Formula; Symmetry; Theory; Result
Ba3Ir4Sn4; I-43m; PBEsol + SOC; "superconducting gap 0.046 meV; London penetration depth 100 nm; coherence length 890 nm; Sommerfeld coefficient with phonon enhancement 24 mJ/(K² mol of formula units); states of both spins at Fermi level 0.66 per eV per atom; plasma energy 2.3 eV"
AlB2-type B2Ta; P6/mmm; PBEsol + SOC; "superconducting gap 1.8 meV; gap spread 40 %; London penetration depth 30 nm; coherence length 57 nm; Sommerfeld coefficient with phonon enhancement 4.2 mJ/(K² mol of formula units); states of both spins at Fermi level 0.31 per eV per atom"
Zr2SnC MAX phase; P63/mmc; r²SCAN; "superconducting gap 0.019 meV; London penetration depth 47 nm; coherence length 5500 nm; Sommerfeld coefficient with phonon enhancement 4.6 mJ/(K² mol of formula units); states of both spins at Fermi level 0.36 per eV per atom; plasma energy 4.9 eV"
CGaZr2; R-3m; r²SCAN; "superconducting gap 0.019 meV; London penetration depth 54 nm; coherence length 5100 nm; Sommerfeld coefficient with phonon enhancement 3.9 mJ/(K² mol of formula units); states of both spins at Fermi level 0.30 per eV per atom; plasma energy 4.2 eV"
Cu2GaSr; R-3m; r²SCAN; "superconducting gap 0.063 meV; London penetration depth 41 nm; coherence length 1700 nm; Sommerfeld coefficient with phonon enhancement 6.6 mJ/(K² mol of formula units); states of both spins at Fermi level 0.48 per eV per atom; plasma energy 5.8 eV"
C6Ca; R-3m; r²SCAN; "superconducting gap 2.1 meV; gap spread 62 %; London penetration depth 44 nm; coherence length 47 nm; Sommerfeld coefficient with phonon enhancement 6.1 mJ/(K² mol of formula units); states of both spins at Fermi level 0.20 per eV per atom"
Ge6Rh4Y; I-42m; r²SCAN; "superconducting gap 0.19 meV; gap spread 98 %; London penetration depth 83 nm; coherence length 310 nm; Sommerfeld coefficient with phonon enhancement 12 mJ/(K² mol of formula units); states of both spins at Fermi level 0.30 per eV per atom"